Calculated properties

- La2YCu3O6 in C2/m: N12 (remark: doubtful) mh* (harmonic average over directions) 2.083 m0
- CaNb2S6 in C2/m: MS-B86bl mh* (harmonic average over directions) 0.812 m0
- Mg2Sn3ZnO6 in Pm: LDA (remark: doubtful) mh* (harmonic average over directions) 2.654 m0
- carbon dioxide-III, -1.2% uniaxial strain parallel to [100]: r2SCAN+D3(BJ) mh* (harmonic average over directions) 2.671 m0, strain energy per atom 0.285 meV atom⁻¹, uniaxial tensile stress (negative in compression) -0.206 GPa
- CdAlSbSe in R3m: PBEsol mh* (harmonic average over directions) 0.153 m0
- NaBaAgSnSe4 in I-4: r2SCAN+rVV10 mh* (harmonic average over directions) 0.834 m0
- CoGa2Se4 in I-42m: HSE06 (remark: doubtful) mh* (harmonic average over directions) 0.853 m0
- Mg2ZnSeTe2 in I-4m2: r²SCAN mh* (harmonic average over directions) 0.415 m0
- akimotoite (magnesium metasilicate) in R-3, -4.5% uniaxial strain parallel to [1-100]: AK13 mh* (harmonic average over directions) 1.598 m0
- KLuPo2 in P63/mmc: r²SCAN mh* (harmonic average over directions) 0.292 m0
- Sr4PBr5 in C2/m: PBEsol mh* (harmonic average over directions) 0.808 m0, arithmetic mean of the Voigt and Reuss shear moduli 10.33 GPa, aggregate Young's modulus Y (VRH) 25.95 GPa, Voigt-Reuss-Hill Poisson ratio ν_VRH 0.257, vL (polycrystal) 2.904 km s⁻¹
- Sc2MnNbO7 in Cm: HLE17 (remark: doubtful) mh* (harmonic average over directions) 4.106 m0
- Ag2Au2SnGeO4 in C2, 1/1 superlattice: WC mh* (harmonic average over directions) 0.484 m0
- CsNaHgTe2 in I-4m2: WC mh* (harmonic average over directions) 0.172 m0, second-order elastic constant C11 41.23 GPa, second-order elastic constant C12 11.50 GPa
- InGaF6 in R-3: AM05 (remark: doubtful) mh* (harmonic average over directions) 3.225 m0
- C4H12P10S8 in P-1, at 2 GPa: r2SCAN+D3(BJ) mh* (harmonic average over directions) 0.684 m0
- Na4BaSb2 in R-3m: MVS mh* (harmonic average over directions) 0.632 m0
- KAlSe2 in I4/mcm, (001) biaxial strain, ε = -2.4%: revTPSS mh* (harmonic average over directions) 0.774 m0, median optical transition energy 6.137 eV, strain energy per atom 5.469 meV atom⁻¹, ⟨σ∥⟩ (tension positive) -1.458 GPa
- GaAlSe2 in Pnma: LDA (remark: doubtful) mh* (harmonic average over directions) 0.800 m0
- Li3BrICl in Cc: r2SCAN+D3(BJ) (remark: doubtful) mh* (harmonic average over directions) 1.906 m0
- MgCu2ZrTe4 in I-42m: HSE06 (remark: doubtful) mh* (harmonic average over directions) 0.938 m0
- CsZnF3 in Pm-3m: PBEsol (remark: doubtful) mh* (harmonic average over directions) 1.341 m0
- Ti2Ru3Sb2 in R3m: MVS mh* (harmonic average over directions) 0.769 m0
- Tl2PbICl3 in Cm: HSE06 (remark: doubtful) mh* (harmonic average over directions) 1.082 m0